DFT results

Task: estimate the DFT (r2SCAN) result for ZrTi2Pd3 intermetallic [P4/mmm, No. 123].
Answer: Zr 4d orbital occupancy per atom 3.1, EF-referenced center of mass of the occupied Zr 4d partial DOS -1.94 eV, Ti 3d orbital occupancy per atom 2.8, EF-referenced center of mass of the occupied Ti 3d partial DOS -1.86 eV, Pd 4d orbital occupancy per atom 9.2 and EF-referenced center of mass of the occupied Pd 4d partial DOS -3.79 eV

Q: What does Boltzmann equation in r2SCAN+rVV10 give for Bi2Sn2Te5 [P-3m1]?
A: The Wigner coherence term as a fraction of the total lattice thermal conductivity at room temperature (r2SCAN, Boltzmann transport) is 19.53 % and the average phonon linewidth-to-frequency ratio at room temperature from the Boltzmann transport equation with r2SCAN is 3.23 %.

Task: estimate the DFT-PBEsol result for Ga5 In2 P6 Sb1 [R3m, No. 160] ((0001) plane strained biaxially by +2.25%).
Answer: strain energy 10.02 meV per atom and mean in-plane stress σ∥ (positive = tensile) 3.154 GPa

Q: What does DFT (r2SCAN) give for B2 O6 Sr1 Ti1 [R-3, No. 148]?
A: The per-axis rms displacement of Sr atoms from equilibrium at 0 K is 0.043 Å, the per-axis rms displacement of Ti atoms from equilibrium at 0 K is 0.039 Å, the per-axis rms displacement of B atoms from equilibrium at 0 K is 0.052 Å and the per-axis rms displacement of O atoms from equilibrium at 0 K is 0.058 Å.

Q: What does DFT (r2SCAN) give for Am1 K2 O12 Te3 [R-3m, No. 166]?
A: The energy above the hull (EAH) is 0.0 meV per atom, the cohesive energy is 4.09 eV atom⁻¹, the ρ_calc is 5.14 g/cm3 and the SOC-corrected formation energy is -1.607 eV atom⁻¹.

Task: estimate the DFT (r2SCAN) result for Sr2CuAuAl4 [Amm2].
Answer: reflectance dip wavelength 670 nm and reflectivity at the bottom of the spectral dip 48 %

Q: What does DFT (r2SCAN) give for the (010) surface plane of yttrium titanium oxide Y2Ti2O7 [C2/m, No. 12] (Y termination above 2 O)?
A: The position of filled surface states above the valence band edge is 0.25 eV and the tensile surface stress τ averaged over in-plane directions is -0.1 N/m.

Q: What does PET-OMat-S (machine-learned potential) give for NbRh2 intermetallic [Cmmm, No. 65]?
A: The formation enthalpy is -0.48 eV atom⁻¹.

Task: estimate the DFT (r2SCAN) result for Ba1 Ge1 Li2 S4 [I-42m, No. 121].
Answer: mean atomic volume 22.6 Å^3/atom

Task: estimate the r2SCAN+rVV10 result for C4H4ClNOS [P21/c, No. 14].
Answer: density of states effective mass for electrons 6.9 m₀, effective density of states in the conduction band at room temperature 4.5e+20 cm⁻³, E_CB2 − E_CB1 0.00 eV, mh 7.6 m₀, mdh* 7.6 m₀ and valence-band effective DOS at room temperature 5.3e+20 cm⁻³

Task: estimate the Meep, on r2SCAN result for the hafnium nickel arsenide Hf4NiAs [I422, No. 97].
Answer: dense L/S contrast of the mask 96.6 % and mask's best-focus shift between two pitches 5.6 nm

Task: estimate the r2SCAN + spin-orbit coupling result for p-type carriers in thorium arsenide ThAs2 [Pnma, No. 62] (remark: The undoped crystal's own electrons and holes change the coefficient by 10 μV/K or more up to 10²⁰ per cm³ at 300 K, up to 10²⁰ at 600 K and up to 10²⁰ at 900 K, and the second set's often at heavier doping and lower temperature too. Those values hang on the overlap, and on giving electrons and holes the same relaxation time. r2SCAN can close a real gap. HSE06 gives these bands no gap).
Answer: absolute Seebeck coefficient S(T = 900 K) at doping level N = 1e+18 cm⁻³ 26 μV/K, absolute Seebeck coefficient S(T = 900 K) at doping level N = 1e+19 cm⁻³ 28 μV/K, absolute Seebeck coefficient S(T = 900 K) at doping level N = 1e+20 cm⁻³ 51 μV/K and absolute Seebeck coefficient S(T = 900 K) at doping level N = 1e+21 cm⁻³ 70 μV/K

Task: estimate the r2SCAN+U+rVV10 result for the potassium titanium chloride K3Ti2Cl9 [Cmc21, No. 36].
Answer: formation enthalpy -2.07 eV atom⁻¹

Task: estimate the PET-MAD-S 1.6 (machine-learned potential) result for LiZrRhSn intermetallic [F-43m, No. 216].
Answer: GH 50.30 GPa, Young's modulus (Voigt–Reuss–Hill average) 132.3 GPa, C11 160.3 GPa, C12 98.63 GPa, C44 69.80 GPa and Voigt-Reuss-Hill Poisson ratio ν_VRH 0.315

Q: What does r2SCAN+rVV10 give for C3H5F5N2O2V2 [P21, No. 4]?
A: The effective mass of electrons in the [101] direction is 4.1 m₀.

Task: estimate the optB88-vdW result for ScLa2 intermetallic [C2/c, No. 15] (remark: doubtful: it includes the strain energy of another functional's geometry).
Answer: formation enthalpy 0.11 eV atom⁻¹